Calculated properties

| Crystal | Space group | System | Theory | Computed band-gap energy [eV] |
|---|---|---|---|---|
| Ca2In3GaTe8 | Pm | - | GGA-PBEsol | 0.59 |
| TlH2AsO4 | Fdd2 | - | r²SCAN | 4.60 |
| ZrNi₆Al | P4/mmm | at 16 GPa | HISS | 0.00 |
| BaAlAgGe₂ | I4̄m2 | - | r2SCAN+D3(BJ) | 0.00 |
| Mn₂ZnGa | P4/mmm | - | r²SCAN | 0.00 |
| RbLiCdSe2 | I-4m2 | - | HSE | 2.45 |
| PtGeBi | P213 | - | r²SCAN | 0.00 |
| SnTiGe₂Te₂ | P4mm | - | PBEsol+DMFT | 0.00 |